First-principles data

AgV3O8 (space group P21/m), (10-1) surface, ending in half a plane of Ag over O, from the bulk band edges
functional: HSE06
surface electron affinity: 4.7 eV

V6NiPd (space group Pm-3)
functional: r²SCAN
calculated band gap: 0.0 eV

Rb₃Cr₂NpSe₆ (space group C2/m, #12)
functional: r2SCAN+rVV10
field gradient Vzz (Cr): -0.46 ×10²¹ V/m²
field gradient's asymmetry (Cr): 0.38
quadrupole coupling size (Cr): 1.67 MHz
highest NQR line (Cr): 0.855 MHz

TaV3Ga2C2 (space group P3m1)
functional: r²SCAN
hydrostatic bulk modulus: 191 GPa

Ta2O3(TeO3)2 (space group P21/c), (110) surface
functional: r²SCAN
remark: may be polar
surface energy: 1.0 J/m2

Y₂GeSe (space group I4₁/amd, #141)
functional: r2SCAN+rVV10
colour CIELAB (L*): 66
colour CIELAB (a*): 1
colour CIELAB (b*): -1
colour CIELAB (C*): 1

AlB2-type ZrB2 (space group P6/mmm)
functional: LDA
density of states within about 0.4 eV of the Fermi level: 0.101 states/eV per atom

YGaO₃(001) surface (space group C2/c, #15), O termination above O and O, from the bulk band edges
functional: HSE06
surface electron affinity: 1.9 eV

YGa (space group Cmcm, #63)
functional: r2SCAN+rVV10
largest atomic moment: 0.10 μB
magnetisation: 0.06 T
size of the spin polarisation at Fermi level: 42 %
lead of parallel spins over the best other order: 11 meV per magnetic atom

P₂O₂Se (space group I4/mmm, #139)
functional: BEEF-vdW
calculated band gap: 0.0 eV

Ga₃Al₃Sb₂PAs₃ (space group Cm, #8), +3% uniaxial strain along [100]
functional: SCAN
hole mass (harmonic mean over directions): 0.161 m_e

Cs₃UCl₈ (space group P6₃mc, #186)
functional: r2SCAN+U
calculated band gap: 1.5 eV

CaIn₂F₈ (space group C2/m, #12), calcium-on-indium antisite (Ca_{In})
functional: r2SCAN with HSE06 band edges
remark: further charges may be stable
transition level above valence band (0/-1): 1.96 eV
transition level below conduction band (0/-1): 4.94 eV

Cs₂Se₂ (space group Pbam, #55)
functional: r2SCAN+rVV10
formation energy: -1.2 eV/atom

K₂TaH₇ (space group C2/c, #15)
functional: r2SCAN shifted to the HSE06 gap
refractive index at 589 nm (nearly perpendicular to the bc plane): 1.91
refractive index at 589 nm (along b): 1.92
refractive index at 589 nm (at 4° from c): 2.19

Zr2Au6Zn (space group C2/m)
functional: r²SCAN
field gradient Vzz (Zr): -3.52 ×10²¹ V/m²
field gradient's asymmetry (Zr): 0.47
quadrupole coupling size (Zr): 15.0 MHz
highest NQR line (Zr): 4.32 MHz
field gradient Vzz (Zn): 1.00 ×10²¹ V/m²
field gradient's asymmetry (Zn): 0.49